{"formula": "Y4NS2", "sg": "R-3m, No. 166", "xc": "r2SCAN meta-GGA", "formation energy relative to the convex hull [meV per atom]": 19, "cohesive energy [eV per atom]": 5.72, "DOS at E_F [per eV per atom]": 0.27, "Sommerfeld constant without mass enhancement [mJ/(mol K²)]": 4.48, "mass density [g/cm^3]": 4.88}
{"formula": "LaScZn10", "sg": "Pmmm", "xc": "r2SCAN meta-GGA", "formation energy relative to the convex hull [meV per atom]": 38, "cohesive energy [eV per atom]": 2.18, "DOS at E_F [per eV per atom]": 0.33, "Sommerfeld constant without mass enhancement [mJ/(mol K²)]": 9.2, "mass density [g/cm^3]": 6.93}
{"formula": "Ba5RhI5", "sg": "C2/m, No. 12", "xc": "r2SCAN+rVV10", "formation energy relative to the convex hull [meV per atom]": 19, "cohesive energy [eV per atom]": 3.69, "DOS at E_F [per eV per atom]": 0.32, "Sommerfeld constant without mass enhancement [mJ/(mol K²)]": 8.4, "mass density [g/cm^3]": 4.77, "formation energy per atom including spin-orbit coupling [eV per atom]": -1.480}
{"formula": "Hf2AuZn", "sg": "P4/mmm, No. 123", "xc": "r2SCAN meta-GGA", "formation energy relative to the convex hull [meV per atom]": 103, "cohesive energy [eV per atom]": 4.73, "DOS at E_F [per eV per atom]": 0.60, "Sommerfeld constant without mass enhancement [mJ/(mol K²)]": 5.68, "mass density [g/cm^3]": 13.85, "formation energy per atom including spin-orbit coupling [eV per atom]": -0.351}
{"formula": "Zr2Ir3Ge", "sg": "R-3m, No. 166", "xc": "r2SCAN meta-GGA", "formation energy relative to the convex hull [meV per atom]": 92, "cohesive energy [eV per atom]": 6.93, "DOS at E_F [per eV per atom]": 0.46, "Sommerfeld constant without mass enhancement [mJ/(mol K²)]": 6.54, "mass density [g/cm^3]": 13.88, "formation energy per atom including spin-orbit coupling [eV per atom]": -0.821}
{"formula": "LaPtAl11", "sg": "C2/m, No. 12", "xc": "r2SCAN meta-GGA", "formation energy relative to the convex hull [meV per atom]": 79, "cohesive energy [eV per atom]": 4.11, "DOS at E_F [per eV per atom]": 0.41, "Sommerfeld constant without mass enhancement [mJ/(mol K²)]": 12.6, "mass density [g/cm^3]": 4.65, "formation energy per atom including spin-orbit coupling [eV per atom]": -0.324}
{"formula": "ZrV2Ga4", "sg": "I4/mmm", "xc": "r2SCAN meta-GGA", "formation energy relative to the convex hull [meV per atom]": 0.0, "cohesive energy [eV per atom]": 4.27, "DOS at E_F [per eV per atom]": 0.17, "Sommerfeld constant without mass enhancement [mJ/(mol K²)]": 2.87, "mass density [g/cm^3]": 7.21}
{"formula": "Sc5Ag4In", "sg": "P4/mmm, No. 123", "xc": "r2SCAN meta-GGA", "formation energy relative to the convex hull [meV per atom]": 13, "cohesive energy [eV per atom]": 3.73, "DOS at E_F [per eV per atom]": 0.73, "Sommerfeld constant without mass enhancement [mJ/(mol K²)]": 17.1, "mass density [g/cm^3]": 6.27}
{"formula": "ZrTi2N", "sg": "Cmmm, No. 65", "xc": "r2SCAN meta-GGA", "formation energy relative to the convex hull [meV per atom]": 0.0, "cohesive energy [eV per atom]": 6.07, "DOS at E_F [per eV per atom]": 0.37, "Sommerfeld constant without mass enhancement [mJ/(mol K²)]": 3.48, "mass density [g/cm^3]": 5.51}
{"formula": "DyNi4Au", "sg": "F-43m, No. 216", "xc": "r2SCAN meta-GGA", "formation energy relative to the convex hull [meV per atom]": 22, "DOS at E_F [per eV per atom]": 0.82, "Sommerfeld constant without mass enhancement [mJ/(mol K²)]": 11.58, "mass density [g/cm^3]": 11.97, "total moment (4f moments not included) [μB per formula unit]": 1.37, "formation energy per atom including spin-orbit coupling [eV per atom]": -0.375}
{"formula": "La2ThRe2N6", "sg": "I4/mmm, No. 139", "xc": "r2SCAN meta-GGA", "formation energy relative to the convex hull [meV per atom]": 46, "cohesive energy [eV per atom]": 6.40, "DOS at E_F [per eV per atom]": 0.24, "Sommerfeld constant without mass enhancement [mJ/(mol K²)]": 6.2, "mass density [g/cm^3]": 10.43, "formation energy per atom including spin-orbit coupling [eV per atom]": -1.156}
{"formula": "Hf4TiRu5", "sg": "P4/mmm, No. 123", "xc": "r2SCAN meta-GGA", "formation energy relative to the convex hull [meV per atom]": 19, "cohesive energy [eV per atom]": 7.00, "DOS at E_F [per eV per atom]": 0.19, "Sommerfeld constant without mass enhancement [mJ/(mol K²)]": 4.5, "mass density [g/cm^3]": 12.84, "formation energy per atom including spin-orbit coupling [eV per atom]": -0.848}
{"formula": "Co2PdPtSi2", "sg": "P4mm, No. 99", "xc": "r2SCAN meta-GGA", "formation energy relative to the convex hull [meV per atom]": 74, "cohesive energy [eV per atom]": 5.22, "DOS at E_F [per eV per atom]": 0.64, "Sommerfeld constant without mass enhancement [mJ/(mol K²)]": 9.06, "mass density [g/cm^3]": 10.5, "formation energy per atom including spin-orbit coupling [eV per atom]": -0.449}
{"formula": "tellurium (Te)", "sg": "Pm-3m, No. 221", "expt.": "Te (P3121): cohesive energy = 197 kJ/mol, or 2.04 eV per atom (heat of atomisation); Te (amorphous): formation enthalpy = 2.7 kcal/mol, or 0.117 eV/atom (298 K); Te (hcp): density = 6240 kg/m³, or 6.24 g/cm³", "xc": "r2SCAN+rVV10", "formation energy relative to the convex hull [meV per atom]": 67, "cohesive energy [eV per atom]": 2.44, "DOS at E_F [per eV per atom]": 0.54, "Sommerfeld constant without mass enhancement [mJ/(mol K²)]": 1.27, "mass density [g/cm^3]": 6.64, "formation energy per atom including spin-orbit coupling [eV per atom]": 0.061}
{"formula": "CaAuSb", "sg": "P63mc, No. 186", "xc": "r2SCAN meta-GGA", "formation energy relative to the convex hull [meV per atom]": 0.0, "cohesive energy [eV per atom]": 3.61, "DOS at E_F [per eV per atom]": 0.02, "Sommerfeld constant without mass enhancement [mJ/(mol K²)]": 0.18, "mass density [g/cm^3]": 7.90, "formation energy per atom including spin-orbit coupling [eV per atom]": -0.930}
{"formula": "Sc4MoRu5", "sg": "P4/mmm", "xc": "r2SCAN meta-GGA", "formation energy relative to the convex hull [meV per atom]": 58, "cohesive energy [eV per atom]": 5.79, "DOS at E_F [per eV per atom]": 0.54, "Sommerfeld constant without mass enhancement [mJ/(mol K²)]": 12.6, "mass density [g/cm^3]": 8.13}